Calculations on trigonal Bi1 Pt1 S3 in P3 with r2SCAN+rVV10 yield a crystal density of 7.34 g/cm³, a formation energy with respect to competing phases of 63 meV atom⁻¹, a cohesive energy Ec of 3.98 eV/atom and a density of states at the Fermi energy of 0.07 per eV per atom.
Calculations on tetragonal Ca2 Hg1 Mg1 Sb4 in I-4m2 with PBEsol yield a formation enthalpy of -0.59 eV/atom.
Calculations on Pr on Tb's site in TbSF in P4/nmm (in the growth that favours it most) with r2SCAN with HSE06 band edges yield a defect formation energy of the +1 charge state for EF at the valence band edge of 0.06 eV and a defect formation energy of the 0 charge state for EF at the valence band edge of 0.10 eV.
With HSE06 + spin-orbit coupling, we obtain for p-type conduction in monoclinic La2 O5 Si1 in C2/c (remark: The holes are so heavy that they may hop rather than move in bands, which the calculation assumes) a Seebeck coefficient at 300 K and a carrier concentration of 1e+18 cm⁻³ of 700 uV/K, a Seebeck coefficient at 300 K and a carrier concentration of 1e+19 cm⁻³ of 502 uV/K, a Seebeck coefficient at 300 K and a carrier concentration of 1e+20 cm⁻³ of 307 uV/K and a Seebeck coefficient at 300 K and a carrier concentration of 1e+21 cm⁻³ of 129 uV/K.
With r2SCAN+rVV10, we obtain for orthorhombic Ag2 Br2 Cd1 Cl2 in Pmn21 an electron effective mass for density of states calculations of 0.34 m₀, a Nc at 300 K of 5e+18 cm⁻³, an energy separation to the next conduction band of 1.73 eV, a hole effective mass of 1.9 m₀, a hole density-of-states effective mass of 3.3 m₀ and an effective valence band density of states (300 K) of 1.5e+20 cm⁻³.
Calculations on rhombohedral Ca2 Pt3 Sb1 in R-3m with r2SCAN yield a formation enthalpy of -0.97 eV/atom.
Calculations on monoclinic Ag2 Cr2 Ge1 S6 in C2/m with r2SCAN yield an energy above the ground-state hull of 38 meV atom⁻¹, a cohesive energy Ec of 3.73 eV/atom and a crystal density of 4.26 g/cm³.
Calculations on columbite-type MgNb2O6 with HSE06 yield an ε_inf of 4.26, a lowest optical phonon frequency at Γ of 74 cm^-1 and a highest zone-centre phonon wavenumber with the longitudinal-optical (LO) correction of 930 cm^-1.
Calculations on p-type conduction in orthorhombic Cu1 Hf1 In1 S4 in Imma with r2SCAN + spin-orbit coupling (remark: The undoped crystal's own electrons and holes change the coefficient by 10 μV/K or more up to 10¹⁸ per cm³ at 600 K and up to 10¹⁹ at 900 K, and the second set's often at heavier doping and lower temperature too. Those values, of which some even have their sign reversed, hang on the gap, and on giving electrons and holes the same relaxation time. r2SCAN usually makes a gap too narrow. HSE06 gives these bands a gap of 1.29 eV) yield a highest power factor normalised by the relaxation time at 300 K of 20 ×10¹⁰ W/(m K² s), a highest power factor normalised by the relaxation time at 600 K of 40 ×10¹⁰ W/(m K² s) and a highest power factor normalised by the relaxation time at 900 K of 49 ×10¹⁰ W/(m K² s).
Calculations on triclinic Br2 Ca1 I2 Sr1 in P-1 with SevenNet-0 (machine-learned potential) yield a min. optical phonon freq. at Γ (imag. as negative) of 36.05 cm^-1.
With r2SCAN, we obtain for rhombohedral As2 In2 O7 Sr1 in R32 a magnitude of CQ(In) of 159 MHz, a highest zero-field quadrupole resonance frequency of the In nuclei of 26.6 MHz, an As-site Vzz of -24.5 ×10²¹ V/m², an asymmetry parameter η of the As EFG tensor of 0.00, a magnitude of CQ(As) of 185 MHz and a highest zero-field quadrupole resonance frequency of the As nuclei of 92.3 MHz.
With r2SCAN+rVV10, we obtain for V6CrOsRu4 in Immm an atomic volume of 13.1 A^3/atom.
Calculations on hexagonal In1 La1 Pt2 in P63/mmc with r2SCAN yield an average Bader volume of La of 20.7 Å3, an average Bader volume of Pt of 24.2 Å3 and an average Bader volume of In of 19.0 Å3.
Calculations on Ba6AgO2 in C2/c with r2SCAN+rVV10 yield a first-neighbor distance r(Ba–O) of 2.48 Å and a first-neighbor distance r(Ba–Ag) of 3.29 Å.
With r2SCAN, we obtain for orthorhombic Al4 Gd1 Ni1 in Cmcm a bulk modulus B0 of 97 GPa.
Calculations on rhombohedral C18H48Ge4Si in R3 with r2SCAN+rVV10 yield an electron band mass of 0.91 m₀.